First-principles data

Ba₃Ag₂ (R-3); r2SCAN+rVV10; conventional cell volume (hexagonal axes, Z = 9): 1793 Å³
HfTiGe₂Si₂ (F222); GGA-PBE; unit cell volume: 387.9 Å³; number of formula units Z: 4
Bi₂TiAlO₆ (R3); GGA-PBEsol; unit cell volume (hexagonal axes): 348.0 Å³; number of atoms in the cell: 30
CuAsSe (Pnma); r2SCAN+rVV10; cell volume V (12 atoms): 253.4 Å³
Al₂Pt (I4/mcm); HISS; conventional cell volume: 191.8 Å³; number of formula units Z: 4; volume per atom: 15.98 Å³
vanadium aluminum carbide MAX phase; GGA-PBEsol; volume of the conventional unit cell (8 atoms): 93.53 Å³; volume per atom: 11.69 Å³
Y2Mn3CoGe4 (P-4m2); r2SCAN meta-GGA; volume of the unit cell (Z = 1): 176.0 Å³
NbW₆Al (C2/m); GGA-PBEsol; unit cell volume (Z = 2): 251.8 Å³
SrMn₂Sb₂ (I4/mmm); r2SCAN+rVV10; cell volume: 260.0 Å³; number of atoms in the cell: 10; volume per atom: 26.00 Å³
CrVO4-type titanium orthosilicate; GGA-PBEsol; unit cell volume: 262.2 Å³; number of formula units Z: 4
SrNi₂C₂ (Pbam); r2SCAN meta-GGA; volume of the unit cell: 310.6 Å³; number of formula units Z: 4
LaCo₂H₆ (Cmmm); r2SCAN meta-GGA; volume of the unit cell (Z = 2): 154.1 Å³